DFT results

crystal; space group; method; share of the equilibrium shape on {001} [%]
Cu3SiSe4; I-42m; r²SCAN+rVV10; 8.8
CuAu-ordered In0.5Ga0.5P; P-4m2; r²SCAN+rVV10; 1
Pt8Zr; I4/mmm; r²SCAN+rVV10; 2.9